HfTiB4 (space group Pmmm) by DFT-PBEsol -> unit cell volume 54.59 Å³, number of formula units Z 1, volume per atom 9.099 Å³
Ba₃Br₂Cu₆O₈ (space group P4/mmm) by r2SCAN+rVV10 -> unit cell volume 348.3 Å³, number of formula units Z 1
O₆Sr₂TiZr (space group Pmm2) by DFT-PBE -> unit cell volume 137.3 Å³, number of formula units Z 1
O₉Pb₃TiZr₂ (space group Amm2) by PET-MAD-S 1.6 (machine-learned potential) -> unit cell volume 418.0 Å³, number of atoms in the cell 30
Fe₂Ir₃ (space group R-3m) by DFT (r2SCAN) -> unit cell volume (hexagonal axes) 202.7 Å³, number of atoms in the cell 15
Cd₄O₄SbY (space group P4/mmm) by DFT-PBE -> unit cell volume 184.6 Å³, number of atoms in the cell 10
CrIr₅Rh₂ (space group I4/mmm) by DFT (r2SCAN) -> unit cell volume 221.9 Å³, number of formula units Z 2, volume per atom 13.87 Å³
Al₂Rb₂S₃Se (space group Pm) by hybrid DFT (HSE06) -> unit cell volume (8 atoms) 266.4 Å³, volume per atom 33.31 Å³
Cl₁₂Rb₃Sn₄ (space group Im-3) by r2SCAN+rVV10 -> unit cell volume (38 atoms) 1243 Å³
FeCo4Ni (space group P3m1) by DFT (r2SCAN) -> unit cell volume 65.16 Å³, number of atoms in the cell 6
K2Pb2Ge2O7 (space group P-3) by hybrid DFT (HSE06) -> unit cell volume (13 atoms) 234.2 Å³
B2 BrCs by DFT (r2SCAN) -> unit cell volume (2 atoms) 80.92 Å³
F₅K₂Ni (space group Immm) by r2SCAN+U -> unit cell volume (16 atoms) 294.1 Å³, volume per atom 18.38 Å³
BGa₃InP₅ (space group R3m) by GFN1-xTB (tight binding) -> unit cell volume (hexagonal axes) 629.3 Å³, number of atoms in the cell 30, volume per atom 20.98 Å³
Ag₄BaO₃ (space group Cmcm) by DFT (r2SCAN) -> unit cell volume 571.2 Å³, number of formula units Z 4, volume per atom 17.85 Å³
AlLu₃O₆ (space group Cmc2₁) by DFT-PBEsol -> unit cell volume (Z = 4) 489.1 Å³
spinel MgSc₂Se₄ by DFT (r2SCAN) -> unit cell volume 1396 Å³, number of atoms in the cell 56, volume per atom 24.93 Å³
BiCaCl₆Na (space group P312) by r2SCAN+rVV10 -> unit cell volume 243.8 Å³, number of formula units Z 1
GeNi₂Sr₂ (space group R-3m) by r2SCAN+rVV10 -> unit cell volume (hexagonal axes, Z = 3) 392.4 Å³
Mg₂O₆TiZr (space group R3) by DFT-PBEsol -> unit cell volume (hexagonal axes, 60 atoms) 647.2 Å³
O₄SiSn (space group I4₁/a) by SevenNet-0+D3(BJ) (machine-learned potential) -> unit cell volume 237.8 Å³, number of formula units Z 4, volume per atom 9.909 Å³
AsCaCdI (space group P-6m2) by MACE-MPA-0 (machine-learned potential) -> unit cell volume 138.1 Å³, number of formula units Z 1
Ca₆FeO₁₂V₃ (space group R32) by PBE+U -> unit cell volume (hexagonal axes) 808.5 Å³, number of formula units Z 3
Na6GaF12 (space group R-3) by DFT (r2SCAN) -> unit cell volume (hexagonal axes, 57 atoms) 742.7 Å³
Ge₂SeSn₂Te₃ (space group Cm) by PET-MAD-S 1.6 (machine-learned potential) -> unit cell volume (16 atoms) 472.6 Å³
CdI2-type CaI₂ by r2SCAN+D3(BJ) -> unit cell volume 121.4 Å³, number of formula units Z 1
chalcopyrite MgP₂Si by PET-OMat-S (machine-learned potential) -> unit cell volume 338.9 Å³, number of atoms in the cell 16
LuRh₂ Laves phase by r2SCAN+rVV10 -> unit cell volume 403.0 Å³, number of atoms in the cell 24
ZrBe2 (space group I41/amd) by DFT (r2SCAN) -> unit cell volume 164.5 Å³, number of formula units Z 4
Rh5CuAl4 (space group P4/mmm) by DFT (r2SCAN) -> unit cell volume (10 atoms) 131.0 Å³
Y3PdZn2Al3 (space group P-62m) by DFT-PBEsol -> unit cell volume (9 atoms) 175.8 Å³
β-AuTi₃ by DFT (r2SCAN) -> unit cell volume (Z = 2) 131.8 Å³